r2SCAN predicts that Ca2Pt2Ge in #15 has an rms displacement u_rms of Ge along [100] at T = 298 K of 0.091 Å, a u_rms(Ge) along b at 298 K of 0.101 Å and a root-mean-square displacement of germanium along the c axis at 298 K of 0.080 Å.

r2SCAN gives La2O2(SeO4) in C2/c an rms displacement u_rms of La along [100] at T = 298 K of 0.082 Å, a u_rms(La) along b at 298 K of 0.076 Å, a root-mean-square displacement of lanthanum along the c axis at 298 K of 0.072 Å, an rms displacement u_rms of Se along [100] at T = 298 K of 0.080 Å, a u_rms(Se) along b at 298 K of 0.075 Å and a root-mean-square displacement of selenium along the c axis at 298 K of 0.076 Å.

r2SCAN+rVV10 gives RbTlSiS3 in #12 an rms displacement u_rms of Si along [100] at T = 298 K of 0.134 Å, a u_rms(Si) along b at 298 K of 0.128 Å, a root-mean-square displacement of silicon along the c axis at 298 K of 0.124 Å, an rms displacement u_rms of S along [100] at T = 298 K of 0.162 Å, a u_rms(S) along b at 298 K of 0.162 Å and a root-mean-square displacement of sulfur along the c axis at 298 K of 0.152 Å.

r2SCAN predicts that MnPdGe in #189 has a root-mean-square displacement of manganese along the c axis at 298 K of 0.093 Å, an rms displacement of Mn perpendicular to c at 298 K of 0.106 Å, a root-mean-square displacement of palladium along the c axis at 298 K of 0.147 Å, an rms displacement of Pd perpendicular to c at 298 K of 0.088 Å, a root-mean-square displacement of germanium along the c axis at 298 K of 0.090 Å and an rms displacement of Ge perpendicular to c at 298 K of 0.105 Å.

r2SCAN gives La2MnO2Se2 in #36 an rms displacement u_rms of La along [100] at T = 298 K of 0.075 Å, a u_rms(La) along b at 298 K of 0.081 Å, a root-mean-square displacement of lanthanum along the c axis at 298 K of 0.088 Å, an rms displacement u_rms of Mn along [100] at T = 298 K of 0.124 Å, a u_rms(Mn) along b at 298 K of 0.139 Å and a root-mean-square displacement of manganese along the c axis at 298 K of 0.107 Å.

r2SCAN+U predicts that Ba2FeScO5 in #11 has an rms displacement u_rms of Ba along [100] at T = 298 K of 0.088 Å, a u_rms(Ba) along b at 298 K of 0.090 Å, a root-mean-square displacement of barium along the c axis at 298 K of 0.085 Å, an rms displacement u_rms of Fe along [100] at T = 298 K of 0.070 Å, a u_rms(Fe) along b at 298 K of 0.064 Å and a root-mean-square displacement of iron along the c axis at 298 K of 0.066 Å.

r2SCAN+U gives FeTiO3 in P1 an rms displacement u_rms of Fe along [100] at T = 298 K of 0.074 Å, a u_rms(Fe) along b at 298 K of 0.074 Å, a root-mean-square displacement of iron along the c axis at 298 K of 0.074 Å, an rms displacement u_rms of Ti along [100] at T = 298 K of 0.065 Å, a u_rms(Ti) along b at 298 K of 0.065 Å and a root-mean-square displacement of titanium along the c axis at 298 K of 0.067 Å.

r2SCAN+U gives CuCrO2 in R-3m a root-mean-square displacement of copper along the c axis at 298 K of 0.060 Å, an rms displacement of Cu perpendicular to c at 298 K of 0.115 Å, a root-mean-square displacement of chromium along the c axis at 298 K of 0.063 Å, an rms displacement of Cr perpendicular to c at 298 K of 0.057 Å, a root-mean-square displacement of oxygen along the c axis at 298 K of 0.064 Å and an rms displacement of O perpendicular to c at 298 K of 0.071 Å.

r2SCAN+U gives AgNiFeF6 in P-31c a root-mean-square displacement of fluorine along the c axis at 298 K of 0.149 Å and an rms displacement of F perpendicular to c at 298 K of 0.128 Å.

r2SCAN predicts that LaYZn2As2O2 in #99 has a root-mean-square displacement of arsenic along the c axis at 298 K of 0.092 Å, an rms displacement of As perpendicular to c at 298 K of 0.094 Å, a root-mean-square displacement of oxygen along the c axis at 298 K of 0.095 Å and an rms displacement of O perpendicular to c at 298 K of 0.078 Å.

r2SCAN gives cadmium silicon phosphide in #122 a root-mean-square displacement of cadmium along the c axis at 298 K of 0.114 Å, an rms displacement of Cd perpendicular to c at 298 K of 0.105 Å, a root-mean-square displacement of silicon along the c axis at 298 K of 0.081 Å, an rms displacement of Si perpendicular to c at 298 K of 0.081 Å, a root-mean-square displacement of phosphorus along the c axis at 298 K of 0.090 Å and an rms displacement of P perpendicular to c at 298 K of 0.084 Å.

r2SCAN predicts that dibarium trisilicate in #4 has an rms displacement u_rms of O along [100] at T = 298 K of 0.114 Å, a u_rms(O) along b at 298 K of 0.109 Å and a root-mean-square displacement of oxygen along the c axis at 298 K of 0.104 Å.

r2SCAN+rVV10 predicts that Rb4La3CeSe8 in #166 has a root-mean-square displacement of rubidium along the c axis at 298 K of 0.119 Å, an rms displacement of Rb perpendicular to c at 298 K of 0.140 Å, a root-mean-square displacement of lanthanum along the c axis at 298 K of 0.109 Å, an rms displacement of La perpendicular to c at 298 K of 0.090 Å, a root-mean-square displacement of cerium along the c axis at 298 K of 0.108 Å and an rms displacement of Ce perpendicular to c at 298 K of 0.090 Å.

r2SCAN predicts that ordered Rb0.5K0.5BH4 in #166 has a root-mean-square displacement of hydrogen along the c axis at 298 K of 0.226 Å and an rms displacement of H perpendicular to c at 298 K of 0.220 Å.

r2SCAN+rVV10 gives AlCrS3 in #36 an rms displacement u_rms of Al along [100] at T = 298 K of 0.085 Å, a u_rms(Al) along b at 298 K of 0.107 Å, a root-mean-square displacement of aluminum along the c axis at 298 K of 0.082 Å, an rms displacement u_rms of Cr along [100] at T = 298 K of 0.075 Å, a u_rms(Cr) along b at 298 K of 0.085 Å and a root-mean-square displacement of chromium along the c axis at 298 K of 0.077 Å.

r2SCAN+rVV10 predicts that LaYIn2Se4 in #10 has an rms displacement u_rms of La along [100] at T = 298 K of 0.093 Å, a u_rms(La) along b at 298 K of 0.084 Å, a root-mean-square displacement of lanthanum along the c axis at 298 K of 0.127 Å, an rms displacement u_rms of Y along [100] at T = 298 K of 0.091 Å, a u_rms(Y) along b at 298 K of 0.090 Å and a root-mean-square displacement of yttrium along the c axis at 298 K of 0.110 Å.

r2SCAN gives Aurivillius-phase strontium bismuth niobate in #36 an rms displacement u_rms of Nb along [100] at T = 298 K of 0.074 Å, a u_rms(Nb) along b at 298 K of 0.059 Å, a root-mean-square displacement of niobium along the c axis at 298 K of 0.059 Å, an rms displacement u_rms of O along [100] at T = 298 K of 0.096 Å, a u_rms(O) along b at 298 K of 0.095 Å and a root-mean-square displacement of oxygen along the c axis at 298 K of 0.094 Å.

r2SCAN predicts that Na3LiZnTeO6 in C2 has an rms displacement u_rms of Zn along [100] at T = 298 K of 0.074 Å, a u_rms(Zn) along b at 298 K of 0.073 Å, a root-mean-square displacement of zinc along the c axis at 298 K of 0.087 Å, an rms displacement u_rms of Te along [100] at T = 298 K of 0.058 Å, a u_rms(Te) along b at 298 K of 0.057 Å and a root-mean-square displacement of tellurium along the c axis at 298 K of 0.062 Å.

r2SCAN gives Sr3SbBO3 in P63/mmc a root-mean-square displacement of oxygen along the c axis at 298 K of 0.113 Å and an rms displacement of O perpendicular to c at 298 K of 0.084 Å.

r2SCAN gives Fr2TlF3 in #63 an rms displacement u_rms of Fr along [100] at T = 298 K of 0.151 Å, a u_rms(Fr) along b at 298 K of 0.155 Å, a root-mean-square displacement of francium along the c axis at 298 K of 0.160 Å, an rms displacement u_rms of Tl along [100] at T = 298 K of 0.154 Å, a u_rms(Tl) along b at 298 K of 0.139 Å and a root-mean-square displacement of thallium along the c axis at 298 K of 0.160 Å.

r2SCAN+U predicts that cobalt(II) carbonate in #167 has a root-mean-square displacement of cobalt along the c axis at 298 K of 0.080 Å, an rms displacement of Co perpendicular to c at 298 K of 0.067 Å, a root-mean-square displacement of carbon along the c axis at 298 K of 0.074 Å, an rms displacement of C perpendicular to c at 298 K of 0.066 Å, a root-mean-square displacement of oxygen along the c axis at 298 K of 0.094 Å and an rms displacement of O perpendicular to c at 298 K of 0.073 Å.

r2SCAN gives ZnSn(BO3)2 in #148 a root-mean-square displacement of zinc along the c axis at 298 K of 0.077 Å, an rms displacement of Zn perpendicular to c at 298 K of 0.075 Å, a root-mean-square displacement of tin along the c axis at 298 K of 0.061 Å, an rms displacement of Sn perpendicular to c at 298 K of 0.055 Å, a root-mean-square displacement of boron along the c axis at 298 K of 0.074 Å and an rms displacement of B perpendicular to c at 298 K of 0.063 Å.

r2SCAN predicts that wurtzite-derived cadmium germanium nitride has an rms displacement u_rms of N along [100] at T = 298 K of 0.073 Å, a u_rms(N) along b at 298 K of 0.069 Å and a root-mean-square displacement of nitrogen along the c axis at 298 K of 0.071 Å.

r2SCAN gives Mn2AlCr3Se8 in #166 a root-mean-square displacement of manganese along the c axis at 298 K of 0.096 Å, an rms displacement of Mn perpendicular to c at 298 K of 0.097 Å, a root-mean-square displacement of aluminum along the c axis at 298 K of 0.088 Å, an rms displacement of Al perpendicular to c at 298 K of 0.100 Å, a root-mean-square displacement of chromium along the c axis at 298 K of 0.083 Å and an rms displacement of Cr perpendicular to c at 298 K of 0.084 Å.